Computed values

Task: estimate the r2SCAN+rVV10 result for In2Sn2O5 (P-3m1).
Answer: unit cell volume (9 atoms) 129.4 Å³

Task: estimate the DFT (PBEsol) result for orthorhombic K2PtO2 (Cmc21, no. 36).
Answer: conventional cell volume 330.6 Å³ and number of formula units Z 4